Compound; Symmetry; Method; Remark; Result
BaYSe2F; P4/mmm; BEEF-vdW; -; "conventional cell volume (5 atoms) 139.9 Å³; volume per atom 27.97 Å³"
Ca2BiAlO6 (calcium bismuth aluminum oxide); R-3; HSE06; -; "conventional cell volume (hexagonal axes, 30 atoms) 351.6 Å³; volume per atom 11.72 Å³"
TaRuNiSi3 (tantalum ruthenium nickel silicide); R3m; PBEsol; -; "conventional cell volume (hexagonal axes) 269.1 Å³; number of atoms in the cell 18; volume per atom 14.95 Å³"
Li3Al2GaS6; C2; MACE-MPA-0+D3(BJ) (machine-learned potential); -; "conventional cell volume (24 atoms) 458.4 Å³; volume per atom 19.10 Å³"
Cd3Cr8GeS16; P-4m2; r2SCAN; -; "conventional cell volume (Z = 1) 545.7 Å³; volume per atom 19.49 Å³"
CaBe2Ge2-type NdIr2Si2; -; r2SCAN; -; "conventional cell volume 171.6 Å³; number of atoms in the cell 10"
Ta3NbW2Ag2; Pmm2; MACE-MPA-0 (machine-learned potential); doubtful: it relaxed to a cell whose proportions differ from the given one's by over 8%; "conventional cell volume 143.7 Å³; number of formula units Z 1"
CaAgAs (calcium silver arsenide); P-6m2; PET-OMat-S (machine-learned potential); -; conventional cell volume (9 atoms) 207.3 Å³
RuCu8 intermetallic; I4/mmm; r2SCAN; -; "conventional cell volume 212.4 Å³; number of formula units Z 2; volume per atom 11.80 Å³"
La2CoO4 (lanthanum cobalt oxide); I4/mmm; PET-OMat-S (machine-learned potential); -; conventional cell volume (Z = 2) 191.5 Å³
TaWCo6 intermetallic; P4/mmm; PET-OMat-S (machine-learned potential); -; "conventional cell volume 94.45 Å³; number of atoms in the cell 8; volume per atom 11.81 Å³"
Cd3MgS3Se; R3m; PBEsol; -; "conventional cell volume (hexagonal axes) 601.0 Å³; number of formula units Z 3; volume per atom 25.04 Å³"
MnCoNi2; Pmm2; PET-OMat-S (machine-learned potential); -; "conventional cell volume 134.4 Å³; number of formula units Z 3"
Mg4Ta2Pd3Pt3 intermetallic; P4/mmm; HSE06; -; conventional cell volume (Z = 1) 188.8 Å³
SbAsN2O2; P1; mBEEF; -; "conventional cell volume 105.1 Å³; number of formula units Z 1; volume per atom 17.52 Å³"
KScGe2Cl8; P-1; r2SCAN+rVV10; -; conventional cell volume (Z = 1) 319.7 Å³